We ran GAM on Zr₅Al₃ intermetallic (space group I4/mcm) and found that its unit cell volume is 650.6 Å³ and its number of atoms in the cell is 32.
When potassium mercury oxide (K₂HgO₂) (space group I4/mmm) is calculated with PET-OMat-S (machine-learned potential), the unit cell volume (10 atoms) is 226.3 Å³.
When Sc₂HfCu intermetallic (space group P4/mmm) is calculated with MACE-MPA-0 (machine-learned potential), the unit cell volume (4 atoms) is 79.85 Å³.
When Ti₂NbSiGe₅ (space group C2) is calculated with DFT (PBEsol), the unit cell volume (Z = 2) is 275.7 Å³ and the volume per atom is 15.32 Å³.
When ScTi₄Ir₅ intermetallic (space group P4/mmm) is calculated with DFT (PBEsol), the unit cell volume (Z = 1) is 149.5 Å³ and the volume per atom is 14.95 Å³.
We ran DFT (PBE) on Nb2CN (space group C2/m) and found that its unit cell volume (24 atoms) is 266.4 Å³.
We ran DFT (PBEsol) on Zn₃CdO₂S₂ (space group C2) and found that its unit cell volume is 257.8 Å³ and its number of formula units Z is 2.
We ran DFT (PBEsol) on Pt3CoGeSi3 (space group Pm) and found that its unit cell volume (Z = 1) is 114.4 Å³.